Simulation summary

PET-OMat-S (machine-learned potential) predicts that Bi2Pd4Sr (No. 136) has a lowest Γ-point phonon frequency excluding acoustic modes (imaginary reported as negative) of 35.20 cm^-1.
r2SCAN meta-GGA gives RuLa3Ba (No. 12) a nearest-neighbour La–Ru distance of 2.47 Å and a nearest-neighbour Ba–La distance of 4.04 Å.
r2SCAN meta-GGA gives Al3GaIn4Ba2 (No. 115) (remark: metallic, and in good metals electrons carry most of the heat) a K/G of 1.90, a speed of sound (longitudinal) of 3.79 km s⁻¹, a transverse sound velocity of 2.10 km s⁻¹, a Debye sound velocity v_D of 2.34 km s⁻¹, a T_Debye of 234 K and a minimum lattice thermal conductivity of 0.50 W m⁻¹ K⁻¹.
r2SCAN meta-GGA gives CoPt2Al4 (R-3m) (+2.4% biaxial strain in the (0001) plane) a lowest Γ-point phonon frequency excluding acoustic modes (imaginary reported as negative) of 75.39 cm^-1.